DFT results

Ba₂IrO₆Sc (Fm3̄m)
functional: DFT-LDA
remark: doubtful
cell volume V (40 atoms): 517.9 Å³

Li2AuSi (F-43m)
functional: r2SCAN meta-GGA
cell volume V: 220.5 Å³
number of formula units Z: 4
volume per atom: 13.78 Å³

Cl₂F₂Sn (I4/mmm)
functional: rev-vdW-DF2
cell volume V (Z = 2): 242.7 Å³
volume per atom: 24.27 Å³

AgIr₆Pt (P4/mmm)
functional: r2SCAN meta-GGA
cell volume V (8 atoms): 117.2 Å³
volume per atom: 14.65 Å³

Mn₃Nb₂V (I4/mmm)
functional: BEEF-vdW
cell volume V (Z = 4): 326.2 Å³

Ba₂NiPtSb₂ (P6̄m2)
functional: r2SCAN meta-GGA
cell volume V: 175.2 Å³
number of atoms in the cell: 6
volume per atom: 29.20 Å³

AlC₂Ta (P6₃/mmc)
functional: r2SCAN meta-GGA
cell volume V: 83.20 Å³
number of atoms in the cell: 8

BiIrO₈Sc₂ (Cmmm)
functional: r2SCAN meta-GGA
cell volume V (24 atoms): 293.3 Å³

Pb₄Se₂SnTe₃ (R3̄m)
functional: optPBE-vdW
cell volume V (hexagonal axes): 996.6 Å³
number of atoms in the cell: 30

Rb3Ge3BrCl2I6 (Cm)
functional: DFT (PBEsol)
cell volume V (Z = 2): 1088 Å³

La₅NbO₁₂Ta (C2)
functional: r2SCAN meta-GGA
cell volume V (Z = 2): 592.3 Å³

Ba₃Bi₂O₉Te (P3̄c1)
functional: BLYP
cell volume V (30 atoms): 530.1 Å³
volume per atom: 17.67 Å³

Ge₂IrPt₃Si₂ (Pm)
functional: rev-vdW-DF2
cell volume V (Z = 1): 127.3 Å³

Cr₂Mo₃ (P4/mmm)
functional: DFT (PBEsol)
cell volume V: 136.8 Å³
number of atoms in the cell: 10

trigonal Te (P3121)
functional: DFT (PBE)
cell volume V: 105.2 Å³
number of atoms in the cell: 3

AlC₂MoNb₂ (P6₃mc)
functional: r2SCAN meta-GGA
cell volume V (Z = 2): 156.4 Å³

C₉H (C2/m)
functional: r2SCAN meta-GGA
cell volume V: 651.2 Å³
number of formula units Z: 8
volume per atom: 8.140 Å³

Cr₂MnSi₆ (C222)
functional: r2SCAN meta-GGA
cell volume V: 208.6 Å³
number of formula units Z: 2
volume per atom: 11.59 Å³

As₂BaInK (Cmc2₁)
functional: HSE06 hybrid DFT
cell volume V: 633.6 Å³
number of formula units Z: 4

GeO₂ (P2₁/c)
functional: HSE06 hybrid DFT
cell volume V: 602.6 Å³
number of formula units Z: 22

TlIn2(OH)F8·H2O (P21/m)
functional: HSE06+D3
cell volume V: 437.8 Å³
number of formula units Z: 2

K₂C₃O₃N₃H (Cmcm)
functional: r2SCAN meta-GGA
cell volume V: 593.8 Å³
number of formula units Z: 4

AlZrTe (P4/nmm)
functional: r2SCAN+rVV10
cell volume V: 133.4 Å³
number of atoms in the cell: 6

AgNpO4 (P21/c)
functional: r2SCAN meta-GGA
cell volume V (12 atoms): 179.3 Å³